DFT results

According to r²SCAN+rVV10, MgIn2Te2Se2 (C2) has a hole mass (along a) of 0.18 m_e, a hole mass (along b) of 1.3 m_e and a hole mass (normal to the ab plane) of 12 m_e. According to r²SCAN+rVV10, RbTlGeOSe2 (C2/m) has a hole mass (along b) of 0.24 m_e, a hole mass (at 5° from [10−1]) of 7.3 m_e and a hole mass (at 15° from [101]) of 12 m_e. At the DFT-r2SCAN level, Rb2Cu(SO4)2·6H2O (P21/c) shows a hole mass (along b) of 46 m_e. At the r²SCAN+U level, monoclinic ZnMnTiP3O12 (Cc, #9) shows a hole mass (at 10° from the normal to the bc plane) of 2.5 m_e, a hole mass (along b) of 3.4 m_e and a hole mass (at 10° from c) of 4.0 m_e. According to DFT-r2SCAN, tetragonal Ca4GeS5 (I4, #79) has a hole mass (in the ab plane) of 6.5 m_e and a hole mass (along c) of 0.33 m_e. At the DFT-r2SCAN level, rhombohedral ReLi2O3 (R-3c, #167) shows a hole mass (in the ab plane) of 2.4 m_e and a hole mass (along c) of 0.97 m_e. According to DFT-r2SCAN, monoclinic TaK5O5 (C2/c, #15) has a hole mass (at 15° from [10−1]) of 8.3 m_e. According to r²SCAN+rVV10, monoclinic Tl2CsSF (P2_1/m, #11) has a hole mass (along b) of 0.50 m_e, a hole mass (along c) of 0.51 m_e and a hole mass (normal to the bc plane) of 10 m_e. At the DFT-r2SCAN level, Rb2TeO3 (P-3) shows a hole mass (in the ab plane) of 6.5 m_e and a hole mass (along c) of 2.0 m_e. According to DFT-r2SCAN, Cu4GeP10 (R3m) has a hole mass (in the ab plane) of 0.46 m_e and a hole mass (along c) of 0.63 m_e. At the DFT-r2SCAN level, monoclinic Al2Mg2SrN4 (Cm, #8) shows a hole mass (at 8° from the normal to the bc plane) of 0.98 m_e, a hole mass (at 8° from c) of 1.3 m_e and a hole mass (along b) of 1.9 m_e. According to r²SCAN+U, monoclinic FeAgBaF7 (Cc, #9) has a hole mass (normal to the bc plane) of 31 m_e.